Simulation summary

Zr4AlN3 (No. 194) / GGA-PBEsol / cell volume V 222.9 Å³ / number of formula units Z 2 / volume per atom 13.93 Å³
(NO)(BrF4) (No. 108) / r²SCAN+rVV10 / unit cell volume 399.6 Å³ / number of atoms in the cell 28 / volume per atom 14.27 Å³
ScSi2TaO8 (No. 119) / MACE-MPA-0+D3(BJ) (machine-learned potential) / cell volume V 254.0 Å³ / number of formula units Z 2 / volume per atom 10.58 Å³
ordered Ba0.5Ca0.5S0.5Te0.5 (No. 11) / r²SCAN / unit-cell volume 261.1 Å³ / number of atoms in the cell 8 / volume per atom 32.63 Å³